DFT results

## Te6S3O20 [Pm, monoclinic]
r²SCAN+D4 results
unit cell volume: 864.8 Å³
number of atoms in the cell: 58

## 1T-HfTe2
r²SCAN+D4 results
unit cell volume (Z = 1): 94.44 Å³

## L12 NiFe3
DFT-PBEsol results
conventional cell volume: 42.13 Å³
number of formula units Z: 1

## In5Hf [Cmmm, orthorhombic]
PET-MAD-S 1.6 (machine-learned potential) results
conventional cell volume (Z = 2): 275.0 Å³

## Ca3SrNb2O9 [P-3m1]
DFT-PBEsol results
unit-cell volume (Z = 1): 222.5 Å³

## SrRaSeTe [R3m, rhombohedral]
DFT-r2SCAN results
unit cell volume (hexagonal axes): 465.9 Å³
number of atoms in the cell: 12

## ScBaSb [P4/nmm, tetragonal]
SOGGA results
unit cell volume: 188.7 Å³
number of atoms in the cell: 6
volume per atom: 31.44 Å³

## PtRu5 [P-6m2, hexagonal]
PET-OMat-S (machine-learned potential) results
conventional cell volume: 84.52 Å³
number of atoms in the cell: 6

## YSi [Pnma, orthorhombic]
DFT-r2SCAN results
unit-cell volume (Z = 8): 361.9 Å³

## Zn2AcCa [Fm-3m, cubic]
DFT-r2SCAN results
volume of the unit cell: 438.1 Å³
number of atoms in the cell: 16
volume per atom: 27.38 Å³

## GaIr2Y4 [R-3m, rhombohedral]
DFT-r2SCAN results
unit cell volume (hexagonal axes, 21 atoms): 486.6 Å³

## Ga3In2BP6 [Pmm2, orthorhombic]
PET-MAD-S 1.6 (machine-learned potential) results
volume of the conventional unit cell (12 atoms): 243.5 Å³

## KHSO4 [P212121, orthorhombic]
r²SCAN+rVV10 results
cell volume: 364.0 Å³
number of atoms in the cell: 28

## Pr2B4O8ICl [P-1, triclinic]
r²SCAN+rVV10 results
conventional cell volume: 444.5 Å³
number of formula units Z: 2
volume per atom: 13.89 Å³

## Ta2Sn3O8 [C2/c, monoclinic]
DFT-HSE06 results
volume of the conventional unit cell (52 atoms): 802.4 Å³

## WAl5 [R32]
PET-OMAD-S (machine-learned potential) results
unit cell volume (hexagonal axes, Z = 3): 273.2 Å³

## Hg2CdSeTe2 [P3m1, trigonal]
DFT (LDA) results
unit-cell volume (6 atoms): 189.3 Å³
volume per atom: 31.54 Å³

## AuBa2P [R-3m, rhombohedral]
DFT-PBEsol results
unit cell volume (hexagonal axes): 417.1 Å³
number of atoms in the cell: 12

## LiAuCm4O8 [Cmmm, orthorhombic]
DFT-r2SCAN results
unit cell volume: 383.6 Å³
number of atoms in the cell: 28

## ZnCu2Y2 [Immm, orthorhombic]
DFT-PBEsol results
unit-cell volume: 189.5 Å³
number of atoms in the cell: 10

## LiNa3K4S2Se2 [Fmm2, orthorhombic]
r²SCAN+SOC results
cell volume: 1262 Å³
number of atoms in the cell: 48
volume per atom: 26.30 Å³

## Al7Fe5Dy [Imm2, orthorhombic]
DFT-PBE results
cell volume V (26 atoms): 374.9 Å³
volume per atom: 14.42 Å³

## Li2RaSiS4 [I-42m]
DFT-r2SCAN results
cell volume (Z = 2): 367.4 Å³
volume per atom: 22.96 Å³

## Ir2BaO6 [P-31m, trigonal]
MS-B86bl results
unit cell volume: 140.0 Å³
number of atoms in the cell: 9

## ZnFe4Ta [F-43m, cubic]
MACE-MPA-0 (machine-learned potential) results
unit cell volume: 309.3 Å³
number of formula units Z: 4

## PtPd3Te4 [C2/m, monoclinic]
DFT-HSE06 results
volume of the unit cell: 343.2 Å³
number of atoms in the cell: 16
volume per atom: 21.45 Å³

## MoRu2RhAl2 [P4mm]
PET-OMat-S (machine-learned potential) results
cell volume: 83.77 Å³
number of atoms in the cell: 6
volume per atom: 13.96 Å³

## NbCs3O4 [Imm2, orthorhombic]
r²SCAN+rVV10 results
volume of the conventional unit cell: 401.3 Å³
number of formula units Z: 2
volume per atom: 25.08 Å³

## Cs [Fm-3m]
DFT-PBE results
cell volume V: 469.9 Å³
number of atoms in the cell: 4
volume per atom: 117.5 Å³

## SnHfO4 [P-421m]
DFT-PBE results
conventional cell volume (12 atoms): 152.9 Å³
volume per atom: 12.74 Å³

## FeCuI4 [I-4, tetragonal]
r²SCAN+rVV10 results
conventional cell volume: 416.4 Å³
number of formula units Z: 2
volume per atom: 34.70 Å³

## ZnRuCoTa [F-43m, cubic]
DFT-r2SCAN results
unit-cell volume: 217.1 Å³
number of formula units Z: 4